First-principles data

Calculations on Pd3Bi2Se2 in C2/m with HSE06 + spin-orbit coupling yield a σ/τ at zero doping and T = 300 K of 200 ×10¹⁸ per Ω m s, a σ/τ at zero doping and T = 600 K of 190 ×10¹⁸ per Ω m s and a σ/τ at zero doping and T = 900 K of 190 ×10¹⁸ per Ω m s.

With B3LYP, we obtain for Pb7Bi4Se13 in C2/m (remark: it relaxed far from the starting structure) a theoretical smallest direct gap of 1.61 eV. Experimentally, it has a band gap of 0.29 eV (monoclinic).

With PBEsol0, we obtain for K2InGaH4 in Amm2 an isotropic shear modulus μ (Hill approximation) of 11.47 GPa, a Young's modulus (Voigt–Reuss–Hill average) of 28.66 GPa, a maximum zone-centre phonon frequency ω_max of the modelled cell of 1634 1/cm, a mixing energy relative to KGaH2 and KInH2 in the Cmcm structure of 4.614 meV per atom, a Voigt-Reuss-Hill Poisson ratio ν_VRH of 0.250 and a polycrystalline longitudinal elastic wave velocity vl of 3.466 km s⁻¹.

Calculations on CrPt2Zn in I4/mmm with r2SCAN meta-GGA yield an ε1 at 633 nm of -2.7 and an imaginary part of the dielectric constant at a wavelength of 633 nm of 46.